DFT results

Task: estimate the GGA-PBEsol result for LaPd (Cmcm, #63).
Answer: bulk modulus 75 GPa

Q: What does r²SCAN+U give for Cs2PaUO6 (Fm-3m, #225)?
A: The shear modulus is 75 GPa and the Young's modulus E is 192 GPa.

Task: estimate the r²SCAN+U result for FeAl3O6 (Pna2_1, #33).
Answer: density 4.15 g/cm3 and formation energy ΔE_cp relative to the most competing phases 58 meV atom⁻¹

Q: What does r²SCAN give for YCo6 (Pnnm)?
A: The computed electronic band gap is 0.00 eV.

Q: What does r²SCAN+D3(BJ) give for a freestanding sheet of NbMoReS6 (Cm, #8) (2-layer)?
A: The cleaving energy is 0.46 J m⁻².

Task: estimate the r²SCAN result for CaPdIn4 (Pmma, #51).
Answer: density 7.08 g/cm3, formation energy ΔE_cp relative to the most competing phases 59 meV atom⁻¹, energy of cohesion 3.11 eV per atom and density of states at the Fermi energy 0.34 per eV per atom

Task: estimate the full matrix elements in PBEsol, on HSE06's bands result for CaCdGe2O6 (R3, #146) (carriers: electrons).
Answer: electron mobility calculated with full electron–phonon matrix elements 210 cm² V⁻¹ s⁻¹

Task: estimate the GGA-PBE result for Li8Al (P-3m1, #164).
Answer: mean atomic volume 18.4 Å3/atom